Mn3In2Cl8 [C2/m]; r2SCAN+U+rVV10; cell volume V: 710.8 Å³; number of atoms in the cell: 26
rock-salt cesium hydride; HSE06; cell volume V: 262.3 Å³; number of formula units Z: 4